Simulation summary

We ran r²SCAN on La3Pd4Hg4 (Immm, #71) and found that its unit-cell volume (22 atoms) is 511.9 Å³.

When Mn2IrIn (F-43m, #216) is calculated with mBEEF (remark: not the ground state), the cell volume is 251.7 Å³, the number of atoms in the cell is 16 and the volume per atom is 15.73 Å³.

When TlReO4 (I41/a) is calculated with r²SCAN+rVV10, the cell volume V (Z = 4) is 420.2 Å³ and the volume per atom is 17.51 Å³.

When Y2TaPO8 (Cm, #8) is calculated with SevenNet-l3i5 (machine-learned potential), the unit cell volume is 285.1 Å³ and the number of formula units Z is 2.